First-principles data

Formula  Space group  Method  Mean linear thermal expansion at 300 K by HSE06 [10⁻⁶/K]  Mean linear thermal expansion from 300 to 1000 K by HSE06 [10⁻⁶/K]  Mean Grüneisen parameter at 300 K by HSE06  Thermal pressure coefficient at 300 K by HSE06 [MPa/K]
ZrAl₄C₄  #164  hybrid HSE06, quasi-harmonic to first order  6.0  7.7  1.39  3.32